Simulation summary

| Crystal | Symmetry | Case | Method | Remark | Result |
|---|---|---|---|---|---|
| O6TaW | Fm-3m | - | r²SCAN | - | calculated band gap 0.00 eV |
| melt-quenched amorphous silicon aluminum oxynitride (Si0.85Al0.15O1.172N0.502) | - | - | HSE06 | a learned potential made the glass | calculated gap with tail states 4.903 eV |
| Au5FeMnPt | Pmm2 | - | PET-OMat-S (machine-learned potential) | - | volume 16.6 Å³/atom |
| R-3m RbSmO2(10-14) on Cmc21 Cs2S3(110) | - | - | r2SCAN+rVV10 | - | work of separation 0.25 J/m²; shortest distance across 2.96 Å; interface dipole -0.15 eV |
| NbV2 | P63/mmc | - | r²SCAN | - | unscreened plasma energy of free electrons 2.62 eV; least unscreened plasma energy over polarisations 2.54 eV; lowest plasmon 10.17 eV; sunlight absorbed by an opaque piece 36 %; daylight through a 10 nm film 11 %; width of hyperbolic range 0.00 eV |
| AgBaGa2Mg | Imm2 | - | r²SCAN | - | permittivity at 633 nm (ε1) 6.6; permittivity at 633 nm (ε2) 27 |
| ClGeS | Cm | - | r2SCAN+rVV10 | - | energy above hull 48 meV/atom; cohesive energy 3.45 eV/atom; density 2.93 g/cm³ |
| Sc2HfPt3 | Immm | - | r²SCAN | - | elastic constant (C44) 67.8 GPa; elastic constant (C55) 35.9 GPa; elastic constant (C66) 72.3 GPa |
| AlCCo2Fe | P4/mmm | - | MACE-MPA-0 (machine-learned potential) | - | shear modulus (Hill average) 107.6 GPa; Young's modulus (Hill average) 276.1 GPa; elastic constant C11 404.8 GPa; elastic constant C12 107.2 GPa; elastic constant C13 124.0 GPa; elastic constant C33 384.5 GPa |
| AlFe2GaMn4 | Pmmm | (1,1) superlattice | HSE06 | doubtful: it includes the strain energy of another functional's geometry | formation energy 0.29 eV/atom |
| AuSmSn | P63mc | - | r2SCAN with spin–orbit coupling | The undoped crystal's own electrons and holes change the coefficient by 10 μV/K or more up to 10²⁰ per cm³ at 300 K, up to 10²⁰ at 600 K and up to 10²⁰ at 900 K, and the second set's often at heavier doping and lower temperature too. Those values, of which some even have their sign reversed, hang on the overlap, and on giving electrons and holes the same relaxation time. r2SCAN can close a real gap. In the DFT code and without spin-orbit coupling, HSE06 gives these bands no gap | undoped conductivity over relaxation time (a, 300 K) 52 ×10¹⁸ per Ω m s; undoped conductivity over relaxation time (a, 600 K) 56 ×10¹⁸ per Ω m s; undoped conductivity over relaxation time (a, 900 K) 61 ×10¹⁸ per Ω m s; undoped conductivity over relaxation time (c, 300 K) 18 ×10¹⁸ per Ω m s; undoped conductivity over relaxation time (c, 600 K) 21 ×10¹⁸ per Ω m s; undoped conductivity over relaxation time (c, 900 K) 24 ×10¹⁸ per Ω m s |
| lithium dysprosium tetraphosphate(001) surface | C2/c | O-terminated, with 2 O beneath, from the bulk band edges | HSE06 | 4f levels left out | surface electron affinity 1.00 eV |
| YCuSeS | P3m1 | - | r²SCAN | - | energy above hull 3 meV/atom; cohesive energy 4.89 eV/atom; density 5.01 g/cm³ |
| Al2Sc3Zn9 | C2/m | neutral vacant zinc site (Va_Zn) (5-fold site), supercell size: 28 atoms, reference: pure elements | PET-OMAD-S (machine-learned potential) | - | formation energy 1.15 eV |
| ZnPtIrO6 | P-31c | - | r²SCAN | - | Curie Weiss temperature -153 K |
| GaNiRhTi | F-43m | - | r²SCAN | - | colour CIELAB (L*) 74; colour CIELAB (a*) 6; colour CIELAB (b*) 0.00; colour CIELAB (C*) 6 |